First-principles data

formula, space group, theory, result
BiSe5Y7, Cmcm, r2SCAN+rVV10, total spin moment (SOC included) 0.84 μB per formula unit
AgGe2P4Si, Fmm2, DFT-r2SCAN, average interband ε₂ between 800 and 2500 nm 3.5